DFT results

| formula | theory | remark | unrelaxed W<sub>sep</sub> [J m⁻²] | interface distance d [Å] | contact work function [eV] | vacuum level shift on adding the 2D layer [eV] |
|---|---|---|---|---|---|---|
| ML phosphorene contacted by Ir(100) | r2SCAN+rVV10 | the sheet didn't stay whole | 5.774 | 1.592 | 5.733 | -1.794 |